Crystal; Symmetry; Method; Reflectance at 450 nm [%]; Reflectance at 550 nm [%]; Reflectance at 633 nm [%]; Reflectance at 650 nm [%]
Ca1 Te4 Y3; Cmmm, No. 65; r2SCAN+rVV10; 16; 9; 22; 26
YbAl2; Fd-3m; r²SCAN; 63; 55; 55; 55
Ca3 Pd4 Sn4; Immm, No. 71; r²SCAN; 44; 50; 58; 61
Au3 Ge4 La2 Ni1; P-4m2, No. 115; r²SCAN; 47; 53; 55; 55
Au1 Ba1 Zn2; R3m, No. 160; r²SCAN; 37; 62; 64; 64
Ni3Ge2; Cmcm; r²SCAN; 50; 53; 55; 55
Ca6 In1 Zn1; I4/mmm, No. 139; r²SCAN; 43; 67; 77; 78
MoPd4Pt5; P4/mmm; r²SCAN; 68; 73; 75; 76
Sc2HfSe4; C2/m; r²SCAN; 26; 18; 21; 25
SrBi2; P21/m; r2SCAN+rVV10; 56; 55; 56; 57
Rh1 Sm1 Zn1; Pnma, No. 62; r²SCAN; 56; 56; 55; 55
Rh4 Sb3 Sr2 Y1; P-4m2, No. 115; r²SCAN; 44; 42; 49; 48
Nb6NiSn2; P-62m; r²SCAN; 50; 55; 55; 55
MoCo5; P-62m; r²SCAN; 63; 62; 61; 61
Au1 Zn2 Zr1; F-43m, No. 216; r²SCAN; 47; 45; 53; 54
Al7 Cu2 Y3; R-3m, No. 166; r²SCAN; 59; 59; 59; 59